Q: What does r²SCAN+rVV10 give for hexagonal trisodium bismuthide (P6$_{3}$/mmc, hexagonal)?
A: The average electron effective mass is 0.06 m_e.

Q: What does MS2 give for cubic PbHfO3 (Pm-3m)?
A: The average electron effective mass is 0.26 m_e.

Q: What does r2SCAN give for Gd2GeO5 (P21/c)?
A: The average electron effective mass is 0.61 m_e.

Task: estimate the r2SCAN result for LiMo$_{2}$SbO$_{8}$ (C2/c, monoclinic).
Answer: average electron effective mass 3.20 m_e

Q: What does r2SCAN give for BaPdO$_{3}$ (P6$_{3}$mc, hexagonal)?
A: The average electron effective mass is 2.00 m_e.

Task: estimate the r2SCAN result for BaSiP$_{2}$O$_{8}$ (C2/m, monoclinic) (biaxial ε$_{∥}$ = -1.6%, (001) plane).
Answer: average electron effective mass 0.55 m_e

Q: What does rev-vdW-DF2 give for tellurium(VI) oxide (P$\bar{4}$2$_{1}$c, tetragonal) (at 2 GPa) (remark: doubtful: the gap is so narrow that the bands may be inverted)?
A: The average electron effective mass is 0.29 m_e.

Task: estimate the r²SCAN+rVV10 result for ScInSnCl$_{6}$ (P312, trigonal).
Answer: average electron effective mass 6.10 m_e

Q: What does LDA give for Sr$_{3}$Se$_{2}$Te (P$\bar{3}$m1, trigonal)?
A: The average electron effective mass is 0.35 m_e.

Q: What does WC give for Li$_{2}$CdZnSb$_{2}$ (R3m, rhombohedral) (remark: doubtful: the gap is so narrow that the bands may be inverted)?
A: The average electron effective mass is 0.03 m_e.

Q: What does r²SCAN+U give for RbV(SO$_{4}$)$_{2}$ (R$\bar{3}$, rhombohedral)?
A: The average electron effective mass is 8.70 m_e.

Task: estimate the r2SCAN result for K$_{3}$Ag$_{2}$HP$_{4}$O$_{14}$ (P$\bar{1}$, triclinic).
Answer: average electron effective mass 3.30 m_e